We ran r2SCAN+rVV10 on indium(III) selenide (In2Se3) (C2) and found that its conventional cell volume is 260.2 Å³ and its number of atoms in the cell is 10.
We ran GGA-PBEsol on ZnHF (Pmn21) and found that its conventional cell volume is 59.82 Å³ and its number of atoms in the cell is 6.